DFT results

We ran DFT-r2SCAN on wurtzstannite Cu2ZnSiSe4 and found that its conventional cell volume (16 atoms) is 337.6 Å³. We ran DFT-PBEsol on tetragonal CaMgAgAu4 (I-4m2, No. 119) and found that its conventional cell volume is 265.3 Å³ and its number of atoms in the cell is 14. We ran PET-MAD-S 1.6 (machine-learned potential) on Hf4Ru (I4/m) and found that its conventional cell volume is 200.7 Å³, its number of formula units Z is 2 and its volume per atom is 20.07 Å³. When NaCl-type LaO is calculated with SCAN, the conventional cell volume is 135.5 Å³, the number of formula units Z is 4 and the volume per atom is 16.94 Å³. We ran DFT-r2SCAN on orthorhombic LaTeO (Cmce, No. 64) and found that its conventional cell volume (Z = 8) is 569.8 Å³ and its volume per atom is 23.74 Å³. We ran HSEsol on tetragonal V8Pt (I4/mmm, No. 139) and found that its conventional cell volume (18 atoms) is 231.3 Å³ and its volume per atom is 12.85 Å³. When CdGeO3 (C2/c) is calculated with DFT-HSE06, the conventional cell volume (40 atoms) is 528.0 Å³. We ran DFT-r2SCAN on inverse Heusler Fe2NiSi and found that its conventional cell volume (Z = 4) is 177.9 Å³ and its volume per atom is 11.12 Å³. When Ta2Mo (P4/mmm) is calculated with BEEF-vdW, the conventional cell volume (6 atoms) is 104.4 Å³. When triclinic KFe4Si3O12 (P-1, No. 2) is calculated with r2SCAN+U, the conventional cell volume (40 atoms) is 504.0 Å³ and the volume per atom is 12.60 Å³. When monoclinic Pd4BiP (Cm, No. 8) is calculated with HISS, the conventional cell volume (Z = 4) is 402.6 Å³. When cubic Sc2OsPd (Fm-3m, No. 225) is calculated with r2SCAN+rVV10, the conventional cell volume is 268.2 Å³ and the number of formula units Z is 4. When YSc2AlInN5 (Cm) is calculated with PET-OMAD-S+D3(BJ) (machine-learned potential), the conventional cell volume (Z = 2) is 225.5 Å³. We ran DFT-r2SCAN on monoclinic HfZrTi2O8 (Pm, No. 6) and found that its conventional cell volume is 137.2 Å³ and its number of formula units Z is 1. We ran PET-MAD-S 1.6 (machine-learned potential) on Nb2C (P-3m1) and found that its conventional cell volume (Z = 1) is 42.54 Å³. We ran DFT-r2SCAN on La4RuSn3 (Pmm2) and found that its conventional cell volume (Z = 1) is 242.2 Å³. We ran DFT-r2SCAN on tetragonal Y4Cu3O4S4 (I-42m, No. 121) and found that its conventional cell volume (Z = 2) is 476.7 Å³. When rhombohedral YMoF6 (R-3, No. 148) is calculated with DFT-r2SCAN, the conventional cell volume (hexagonal axes) is 436.1 Å³ and the number of atoms in the cell is 24. We ran r2SCAN+SOC on Ti3Mo5 (Cmmm) and found that its conventional cell volume is 249.9 Å³ and its number of formula units Z is 2. We ran r2SCAN+rVV10 on HfGeTe2Se (P21/m) and found that its conventional cell volume is 293.9 Å³ and its number of formula units Z is 2. When hexagonal close-packed Ti is calculated with DFT-r2SCAN, the conventional cell volume is 34.60 Å³ and the number of atoms in the cell is 2. When cubic TmRe (Pm-3m, No. 221) is calculated with DFT-r2SCAN, the conventional cell volume (Z = 1) is 39.20 Å³. We ran DFT-PBE on orthorhombic GdPt4Si2 (Cmmm, No. 65) and found that its conventional cell volume (14 atoms) is 237.7 Å³ and its volume per atom is 16.98 Å³. When monoclinic NbSb2 (C2/m, No. 12) is calculated with DFT-r2SCAN, the conventional cell volume (Z = 4) is 274.9 Å³.